At the DFT-r2SCAN level, Ti6ON5 in C2/m shows a total magnetic moment per formula unit of 0.00 μB.
At the DFT-r2SCAN level, Eu₃Cu₂Se₄ in C2/c shows a total magnetic moment per formula unit of 21.00 μB.
According to DFT-r2SCAN, HMnCl3 in P-1 (remark: not the ground state) has a total magnetic moment per formula unit of 5.0 μB.
According to r2SCAN+D4, H₂IBrO₂ in P1 has a total magnetic moment per formula unit of 0.00 μB.